We ran r2SCAN+rVV10 on titanium telluride (TiTe) (P6$_3$/mmc) and found that its total spin moment per formula unit is 0.00 μB. We ran r2SCAN+U on CoTi$_2$O$_{10}$P$_2$ (P2$_1$/c) and found that its magnetic moment is 3.0 μB/formula unit. When copper cobalt rhodium telluride (CuCo$_4$Rh$_2$Te$_{12}$) (C2/m) is calculated with r2SCAN+rVV10, the net magnetic moment is 0.00 μB per formula unit. When strontium tin fluoride (SrSn$_3$F$_{12}$) (C2) is calculated with r²SCAN, the total spin moment is 0.00 μB per formula unit. We ran r²SCAN on Zn$_4$Si$_{10}$O$_{23}$F$_2$ (C2) and found that its net magnetic moment is 0.00 μB per formula unit. We ran r2SCAN+rVV10 on Zn$_3$PI$_3$ (Pm) and found that its net moment per formula unit is 0.00 μB. When molybdenum boride (Mo$_3$B$_4$) (Immm) is calculated with GGA-PBEsol, the net moment per formula unit is 0.00 μB. When cesium rubidium oxide (Cs$_2$Rb$_4$O) (I4/mmm) is calculated with r²SCAN (remark: the magnetic order is undecided), the magnetic moment per formula unit is 0.48 μB. We ran r²SCAN on Ta2Mo2BP (P-6) and found that its total spin moment is 0.00 μB/formula unit. We ran r²SCAN on Na2SrNpO4 (P2/m) and found that its total spin moment is 3.00 μB per formula unit. We ran r²SCAN on calcium gallium antimonide (Ca$_2$Ga$_2$Sb) (R$\bar{3}$m) and found that its total spin moment per formula unit is 0.00 μB. When PtV$_3$S$_3$Se$_5$ (P3m1) is calculated with LDA (remark: another spin order may be lower), the total magnetic moment is 2.64 μB per formula unit. When intermetallic CoAl (Cm) is calculated with LDA, the magnetic moment is 0.00 μB per formula unit. We ran r2SCAN+rVV10 on manganese tin sulfide (MnSnS$_2$) (Pnma) and found that its total spin moment is 0.00 μB per formula unit. When CuLiP$_2$N$_4$ (I$\bar{4}$) is calculated with r²SCAN, the magnetic moment is 0.00 μB/formula unit. We ran r²SCAN on Au$_3$O$_8$C$_2$ (P2$_1$/c) and found that its total magnetic moment per formula unit is 0.00 μB. We ran r2SCAN+rVV10 on Hg$_4$Ag$_5$P$_8$Cl$_5$ (C2/m) and found that its net moment is 0.00 μB/formula unit. When Sn$_3$V$_2$S$_6$Se$_4$ (P3m1) is calculated with HSE06+D3(BJ) (remark: another spin order may be lower), the total spin moment is 2.11 μB/formula unit. When chromium vanadium molybdenum oxide (CrVMoO$_7$) (P$\bar{1}$) is calculated with PBE+U (remark: other calculations of this phase find no net moment), the net magnetic moment is 3.0 μB per formula unit. When Cd$_4$SeS$_3$ (P$\bar{4}$3m) is calculated with r2SCAN+rVV10, the total magnetic moment is 0.00 μB/formula unit. We ran r²SCAN on palladium cobalt germanide (Pd$_2$CoGe) (I4/mmm) and found that its magnetic moment is 0.00 μB/formula unit. When B2 CoFe is calculated with GGA-PBEsol, the magnetic moment is 4.49 μB/formula unit. When strontium calcium ruthenium oxide (Sr$_2$CaRuO$_6$) (I4/m) is calculated with mBEEF (remark: other calculations of this phase find no net moment), the total magnetization per formula unit is 2.0 μ_B. When MnP-type IrSi is calculated with vdW-DF2, the net moment per formula unit is 0.00 μB.